First-principles data

* CaMn4Sn6 (I-42m), 119Sn Mössbauer spectrum: r2SCAN meta-GGA ⟨δ⟩ relative to CaSnO3 or SnO2 2.20 mm/s
* ZrBaSeS2 (P4/mmm, No. 123): r²SCAN+rVV10 mean atomic volume 26.4 Å³/atom
* ZnTi2P3O12 (R-3c, No. 167): r²SCAN+U absolute value of the nuclear quadrupole coupling constant of titanium 26.1 MHz, frequency of the uppermost Ti NQR line 5.60 MHz, zz component of the P electric-field-gradient tensor in its principal axis system 1.08 ×10²¹ V/m², EFG asymmetry parameter η at the P site 0.54
* MnFeSe2 (P-4m2): r²SCAN+rVV10 zz component of the Se electric-field-gradient tensor in its principal axis system -6.64 ×10²¹ V/m², EFG asymmetry parameter η at the Se site 0.95
* CaLa2AgAl3Ge2 (Amm2): PET-OMat-S (machine-learned potential) bulk modulus B 63 GPa
* Zr3Li14K2O14 (Immm, No. 71): r2SCAN meta-GGA centre of the most intense infrared absorption band 517 cm^-1, band strength A of the most intense IR absorption 4236 km/mol, combined IR intensity of all vibrational modes 20224 km/mol, frequency of the highest polar LO mode 760 cm^-1
* CaBe4CN2 (Amm2): r2SCAN meta-GGA density ρ 2.87 g/cm³, decomposition energy ΔEd (compound minus competing phases) 37 meV/atom, atomization energy per atom 5.18 eV atom⁻¹
* tungstenite (tungsten disulphide) (P63/mmc, No. 194), Zr_W, in the growth that favours it most: r²SCAN+rVV10 with HSE06 band edges (remark: further charges may be stable) formation energy (charge +1, Fermi level at VBM) 2.46 eV, formation energy (charge 0, Fermi level at VBM) 1.59 eV, formation energy (charge -1, Fermi level at VBM) 1.92 eV, formation energy (charge -2, Fermi level at VBM) 2.73 eV